DFT results

Compound & Symmetry & Case & Method & Remark & Result \\
\hline
ramsdellite titanium dioxide & #62 & valence-band holes & r²SCAN+SOC & - & highest power factor over relaxation time (300 K) 11 ×10¹⁰ W/(m K² s); highest power factor over relaxation time (600 K) 30 ×10¹⁰ W/(m K² s); highest power factor over relaxation time (900 K) 46 ×10¹⁰ W/(m K² s) \\
FeRuTe4 & P2/m & n-type carriers & r²SCAN+SOC & The undoped crystal's own electrons and holes change the coefficient by 10 μV/K or more up to 10¹⁹ per cm³ at 600 K and up to 10²⁰ at 900 K, and the second set's often at heavier doping and lower temperature too. Those values, of which some even have their sign reversed, hang on the gap, and on giving electrons and holes the same relaxation time. r2SCAN usually makes a gap too narrow & highest power factor over relaxation time (300 K) 17 ×10¹⁰ W/(m K² s); highest power factor over relaxation time (600 K) 54 ×10¹⁰ W/(m K² s); highest power factor over relaxation time (900 K) 83 ×10¹⁰ W/(m K² s) \\
orthorhombic Ag$_{2}$SiTe$_{3}$ & #36 & valence-band holes & HSE06+SOC & - & highest power factor over relaxation time (with a coefficient of at least 100 microvolt per K, 300 K) 5.8 ×10¹⁰ W/(m K² s) \\
BiAsO4 & P21/c & electrons & HSE06+SOC & - & highest power factor over relaxation time (300 K) 9.2 ×10¹⁰ W/(m K² s); highest power factor over relaxation time (600 K) 20 ×10¹⁰ W/(m K² s); highest power factor over relaxation time (900 K) 25 ×10¹⁰ W/(m K² s) \\
Hg3BeSe4 & I-42m & holes & HSE06+SOC & - & highest power factor over relaxation time (with a coefficient of at least 100 microvolt per K, 300 K) 6.3 ×10¹⁰ W/(m K² s); highest power factor over relaxation time (with a coefficient of at least 100 microvolt per K, 600 K) 25 ×10¹⁰ W/(m K² s) \\
orthorhombic LiAlSiO$_{4}$·H$_{2}$O & #33 & valence-band holes & r²SCAN+SOC & The holes are so heavy that they may hop rather than move in bands, which the calculation assumes & highest power factor over relaxation time (300 K) 9.7 ×10¹⁰ W/(m K² s); highest power factor over relaxation time (600 K) 12 ×10¹⁰ W/(m K² s); highest power factor over relaxation time (900 K) 12 ×10¹⁰ W/(m K² s) \\
monoclinic AgTiO(AsO$_{4}$) & #15 & valence-band holes & HSE06+SOC & The holes are so heavy that they may hop rather than move in bands, which the calculation assumes & highest power factor over relaxation time (300 K) 13 ×10¹⁰ W/(m K² s); highest power factor over relaxation time (600 K) 14 ×10¹⁰ W/(m K² s); highest power factor over relaxation time (900 K) 13 ×10¹⁰ W/(m K² s) \\
SnSO4 & P-1 & holes & HSE06+SOC & - & highest power factor over relaxation time (300 K) 4.5 ×10¹⁰ W/(m K² s); highest power factor over relaxation time (600 K) 12 ×10¹⁰ W/(m K² s); highest power factor over relaxation time (900 K) 19 ×10¹⁰ W/(m K² s) \\
tetragonal potassium hexafluoroniobate (KNbF$_{6}$) & #132 & valence-band holes & HSE06+SOC & The holes are so heavy that they may hop rather than move in bands, which the calculation assumes & highest power factor over relaxation time (300 K) 7.6 ×10¹⁰ W/(m K² s) \\
Ruddlesden-Popper Ba$_{2}$ZrO$_{4}$ & #139 & conduction-band electrons & r²SCAN+SOC & - & highest power factor over relaxation time (300 K) 8.7 ×10¹⁰ W/(m K² s); highest power factor over relaxation time (600 K) 17 ×10¹⁰ W/(m K² s); highest power factor over relaxation time (900 K) 28 ×10¹⁰ W/(m K² s) \\
triclinic C$_{16}$H$_{20}$FeN$_{14}$S$_{2}$ & #2 & valence-band holes & HSE06+SOC & The holes are so heavy that they may hop rather than move in bands, which the calculation assumes & highest power factor over relaxation time (300 K) 0.26 ×10¹⁰ W/(m K² s); highest power factor over relaxation time (600 K) 0.20 ×10¹⁰ W/(m K² s); highest power factor over relaxation time (900 K) 0.16 ×10¹⁰ W/(m K² s) \\
orthorhombic SbSe & #44 & conduction-band electrons & r²SCAN+SOC & The undoped crystal's own electrons and holes change the coefficient by 10 μV/K or more up to 10¹⁹ per cm³ at 300 K, up to 10²⁰ at 600 K and up to 10²⁰ at 900 K, and the second set's often at heavier doping and lower temperature too. Those values, of which some even have their sign reversed, hang on the overlap, and on giving electrons and holes the same relaxation time. r2SCAN can close a real gap. HSE06 gives these bands a gap of 0.02 eV & highest power factor over relaxation time (300 K) 22 ×10¹⁰ W/(m K² s); highest power factor over relaxation time (600 K) 61 ×10¹⁰ W/(m K² s); highest power factor over relaxation time (900 K) 98 ×10¹⁰ W/(m K² s) \\
monoclinic CaZrSi$_{2}$O$_{7}$ & #5 & conduction-band electrons & r²SCAN+SOC & - & highest power factor over relaxation time (300 K) 8.7 ×10¹⁰ W/(m K² s); highest power factor over relaxation time (600 K) 13 ×10¹⁰ W/(m K² s); highest power factor over relaxation time (900 K) 14 ×10¹⁰ W/(m K² s) \\
monoclinic BaCu$_{2}$F$_{8}$ & #5 & conduction-band electrons & r²SCAN+SOC & The undoped crystal's own electrons and holes change the coefficient by 10 μV/K or more up to 10¹⁹ per cm³ at 900 K, and the second set's often at heavier doping and lower temperature too. Those values hang on the gap, and on giving electrons and holes the same relaxation time. r2SCAN usually makes a gap too narrow. HSE06 gives these bands a gap of 3.42 eV; The electrons are so heavy that they may hop rather than move in bands, which the calculation assumes & highest power factor over relaxation time (300 K) 13 ×10¹⁰ W/(m K² s); highest power factor over relaxation time (600 K) 12 ×10¹⁰ W/(m K² s); highest power factor over relaxation time (900 K) 9.8 ×10¹⁰ W/(m K² s) \\
orthorhombic Li$_{2}$Ga$_{2}$GeS$_{6}$ & #43 & valence-band holes & HSE06+SOC & - & highest power factor over relaxation time (with a coefficient of at least 100 microvolt per K, 300 K) 5.6 ×10¹⁰ W/(m K² s) \\
La2MgZnS5 & Cmc21 & holes & HSE06+SOC & - & highest power factor over relaxation time (300 K) 6.9 ×10¹⁰ W/(m K² s); highest power factor over relaxation time (600 K) 17 ×10¹⁰ W/(m K² s) \\
orthorhombic LuSBr & #59 & conduction-band electrons & HSE06+SOC & - & highest power factor over relaxation time (300 K) 16 ×10¹⁰ W/(m K² s); highest power factor over relaxation time (600 K) 48 ×10¹⁰ W/(m K² s); highest power factor over relaxation time (900 K) 76 ×10¹⁰ W/(m K² s) \\
tetragonal CuAl$_{3}$P$_{2}$Se$_{2}$ & #115 & valence-band holes & HSE06+SOC & - & highest power factor over relaxation time (300 K) 21 ×10¹⁰ W/(m K² s); highest power factor over relaxation time (600 K) 46 ×10¹⁰ W/(m K² s); highest power factor over relaxation time (900 K) 60 ×10¹⁰ W/(m K² s) \\
hexagonal BaPdO$_{3}$ & #186 & conduction-band electrons & r²SCAN+SOC & - & highest power factor over relaxation time (300 K) 18 ×10¹⁰ W/(m K² s); highest power factor over relaxation time (600 K) 28 ×10¹⁰ W/(m K² s); highest power factor over relaxation time (900 K) 30 ×10¹⁰ W/(m K² s) \\
orthorhombic SrAg$_{2}$GeS$_{4}$ & #23 & conduction-band electrons & HSE06+SOC & - & highest power factor over relaxation time (with a coefficient of at least 100 microvolt per K, 300 K) 2.2 ×10¹⁰ W/(m K² s); highest power factor over relaxation time (with a coefficient of at least 100 microvolt per K, 600 K) 8.9 ×10¹⁰ W/(m K² s); highest power factor over relaxation time (with a coefficient of at least 100 microvolt per K, 900 K) 25 ×10¹⁰ W/(m K² s) \\
MgZn2N2 & P-3m1 & holes & HSE06+SOC & - & highest power factor over relaxation time (300 K) 10 ×10¹⁰ W/(m K² s); highest power factor over relaxation time (600 K) 33 ×10¹⁰ W/(m K² s); highest power factor over relaxation time (900 K) 61 ×10¹⁰ W/(m K² s) \\
Cu2BeSnSe4 & I-4 & electrons & HSE06+SOC & - & highest power factor over relaxation time (with a coefficient of at least 100 microvolt per K, 300 K) 4.5 ×10¹⁰ W/(m K² s) \\
cubic cesium bismuthide (Cs$_{3}$Bi) & #225 & valence-band holes & HSE06+SOC & - & highest power factor over relaxation time (300 K) 10 ×10¹⁰ W/(m K² s); highest power factor over relaxation time (600 K) 25 ×10¹⁰ W/(m K² s); highest power factor over relaxation time (900 K) 32 ×10¹⁰ W/(m K² s) \\
hexagonal NaBeSb & #194 & valence-band holes & HSE06+SOC & - & highest power factor over relaxation time (300 K) 5.5 ×10¹⁰ W/(m K² s); highest power factor over relaxation time (600 K) 19 ×10¹⁰ W/(m K² s); highest power factor over relaxation time (900 K) 48 ×10¹⁰ W/(m K² s) \\
HgCdTe2 & Cm & holes & r²SCAN+SOC & The undoped crystal's own electrons and holes change the coefficient by 10 μV/K or more up to 10¹⁸ per cm³ at 300 K, up to 10¹⁹ at 600 K and up to 10²⁰ at 900 K, and the second set's often at heavier doping and lower temperature too. Those values, of which some even have their sign reversed, hang on the gap, and on giving electrons and holes the same relaxation time. r2SCAN usually makes a gap too narrow. HSE06 gives these bands a gap of 0.45 eV & highest power factor over relaxation time (300 K) 4.2 ×10¹⁰ W/(m K² s); highest power factor over relaxation time (600 K) 12 ×10¹⁰ W/(m K² s); highest power factor over relaxation time (900 K) 22 ×10¹⁰ W/(m K² s) \\
alpha-germanium nitride & - & valence-band holes & r²SCAN+SOC & - & highest power factor over relaxation time (300 K) 16 ×10¹⁰ W/(m K² s); highest power factor over relaxation time (600 K) 21 ×10¹⁰ W/(m K² s); highest power factor over relaxation time (900 K) 22 ×10¹⁰ W/(m K² s) \\
monoclinic lead sesquioxide (Pb$_{2}$O$_{3}$) & #14 & valence-band holes & r²SCAN+SOC & The undoped crystal's own electrons and holes change the coefficient by 10 μV/K or more up to 10¹⁸ per cm³ at 900 K, and the second set's often at heavier doping and lower temperature too. Those values hang on the gap, and on giving electrons and holes the same relaxation time. r2SCAN usually makes a gap too narrow. HSE06 gives these bands a gap of 1.97 eV & highest power factor over relaxation time (300 K) 12 ×10¹⁰ W/(m K² s); highest power factor over relaxation time (600 K) 21 ×10¹⁰ W/(m K² s); highest power factor over relaxation time (900 K) 25 ×10¹⁰ W/(m K² s) \\
tetragonal Ba$_{2}$TeSe$_{2}$ & #139 & valence-band holes & r²SCAN+SOC & - & highest power factor over relaxation time (300 K) 23 ×10¹⁰ W/(m K² s); highest power factor over relaxation time (600 K) 44 ×10¹⁰ W/(m K² s); highest power factor over relaxation time (900 K) 55 ×10¹⁰ W/(m K² s) \\
orthorhombic magnesium sulfate (MgSO$_{4}$) & #63 & conduction-band electrons & HSE06+SOC & - & highest power factor over relaxation time (300 K) 2.9 ×10¹⁰ W/(m K² s); highest power factor over relaxation time (600 K) 8.2 ×10¹⁰ W/(m K² s); highest power factor over relaxation time (900 K) 15 ×10¹⁰ W/(m K² s) \\
monoclinic InGa$_{2}$N$_{3}$ & #9 & valence-band holes & r²SCAN+SOC & The undoped crystal's own electrons and holes change the coefficient by 10 μV/K or more up to 10¹⁸ per cm³ at 900 K, and the second set's often at heavier doping and lower temperature too. Those values hang on the gap, and on giving electrons and holes the same relaxation time. r2SCAN usually makes a gap too narrow. HSE06 gives these bands a gap of 1.92 eV & highest power factor over relaxation time (300 K) 21 ×10¹⁰ W/(m K² s); highest power factor over relaxation time (600 K) 55 ×10¹⁰ W/(m K² s); highest power factor over relaxation time (900 K) 86 ×10¹⁰ W/(m K² s) \\
monoclinic SiAsS$_{3}$ & #12 & valence-band holes & r²SCAN+SOC & - & highest power factor over relaxation time (300 K) 13 ×10¹⁰ W/(m K² s); highest power factor over relaxation time (600 K) 25 ×10¹⁰ W/(m K² s); highest power factor over relaxation time (900 K) 35 ×10¹⁰ W/(m K² s) \\
SrCaO2 & P4/mmm & electrons & HSE06+SOC & - & highest power factor over relaxation time (300 K) 11 ×10¹⁰ W/(m K² s); highest power factor over relaxation time (600 K) 31 ×10¹⁰ W/(m K² s); highest power factor over relaxation time (900 K) 56 ×10¹⁰ W/(m K² s) \\